Calculations on orthorhombic Hf<sub>3</sub>FeNi<sub>2</sub> intermetallic [Cmmm, orthorhombic] with DFT (r2SCAN) yield an energy above hull of 92 meV/atom, a cohesive energy of 5.81 eV/atom, a states at Fermi level of 0.82 per eV per atom, an unenhanced Sommerfeld coefficient of 11.58 mJ/(mol K²), a density of 12.39 g/cm³ and a formation energy with spin-orbit coupling of -0.317 eV/atom.
With DFT (r2SCAN), we obtain for orthorhombic ThZr<sub>2</sub>Sn intermetallic [Cmcm, orthorhombic] an energy above hull of 0.0 meV/atom, a cohesive energy of 5.57 eV/atom, a states at Fermi level of 0.72 per eV per atom, an unenhanced Sommerfeld coefficient of 6.80 mJ/(mol K²), a density of 8.25 g/cm³ and a formation energy with spin-orbit coupling of -0.434 eV/atom.
Calculations on orthorhombic Hf<sub>2</sub>PtPd intermetallic [Cmmm, orthorhombic] with PBEsol+DMFT yield an electronic heat capacity coefficient γ of 7.988 mJ/(mol K²).
Calculations on zircon-type ZrSiO<sub>4</sub> with r2SCAN, harmonic, at constant volume yield a harmonic heat capacity at 298 K by r2SCAN of 99.0 J/(mol K). Experiment gives it a heat capacity of 98.8 J/(mol K) (zircon, 298 K).
Calculations on cubic HfTiFeCo intermetallic [F-43m, cubic] with DFT (r2SCAN) yield an energy above hull of 48 meV/atom, a cohesive energy of 5.38 eV/atom, a states at Fermi level of 0.38 per eV per atom, an unenhanced Sommerfeld coefficient of 3.60 mJ/(mol K²), a density of 9.75 g/cm³ and a formation energy with spin-orbit coupling of -0.280 eV/atom.
Calculations on β-W-type Nb<sub>3</sub>In (biaxially strained by +0.5% in the (110) plane) with PBEsol+DMFT yield an electronic heat capacity coefficient γ of 21.252 mJ/(mol K²).
With DFT (r2SCAN), we obtain for BaPdSn2 [Cmcm] an energy above hull of 0.0 meV/atom, a cohesive energy of 3.91 eV/atom, a states at Fermi level of 0.51 per eV per atom, an unenhanced Sommerfeld coefficient of 4.84 mJ/(mol K²), a density of 7.11 g/cm³ and a formation energy with spin-orbit coupling of -0.749 eV/atom.
Calculations on TiNiSb [F-43m] with DFT (r2SCAN) yield an energy above hull of 52 meV/atom, a cohesive energy of 4.52 eV/atom, a states at Fermi level of 0.74 per eV per atom, an unenhanced Sommerfeld coefficient of 5.19 mJ/(mol K²), a density of 7.34 g/cm³ and a formation energy with spin-orbit coupling of -0.554 eV/atom.